Ag3As2Se4 [C2/c] by r²SCAN => DOS(EF) 0.28 per eV per atom
Ca2Si3 [Cmcm] by r²SCAN => DOS(EF) 0.42 per eV per atom
Sc2NiIrAl4 [Amm2] by r²SCAN => DOS(EF) 0.55 per eV per atom
Nb6C5O [C2/m] by r²SCAN => DOS(EF) 0.43 per eV per atom